Calculated properties

| formula | case | method | long-wavelength refractive index (HSE06-IPA) | HSE06 independent-particle birefringence in the long-wavelength limit |
|---|---|---|---|---|
| monoclinic AgO | wavelength: 589 | HSE06 with independent particles, at long wavelengths | 3.04 | 0.830 |